Calculated properties

crystal & space group & method & result \\
\hline
Zr3TaV4Ge4 & I4mm & DFT (PBEsol) & unit cell volume (Z = 2) 383.9 Å³ \\
strontium calcium tin oxide (SrCa₂SnO) & P4/mmm, No. 123 & r2SCAN meta-GGA & unit cell volume (Z = 1) 120.2 Å³ \\
tantalum tungsten carbide (Ta₂WC₃) & P-3m1, No. 164 & DFT (PBEsol) & unit cell volume 64.33 Å³; number of atoms in the cell 6 \\
magnesium boron nitride (Mg₃BN₃) & P4/mmm, No. 123 & r2SCAN meta-GGA & unit cell volume 74.30 Å³; number of formula units Z 1; volume per atom 10.61 Å³ \\